Ca₂Au intermetallic (space group I4/mmm, tetragonal) by optB88-vdW -> unit cell volume 169.5 Å³, number of atoms in the cell 6
C₅H₃Cl₂HgI₂P (space group C2/c, monoclinic) by r²SCAN+D3(BJ) -> conventional cell volume (Z = 8) 2357 Å³, volume per atom 21.04 Å³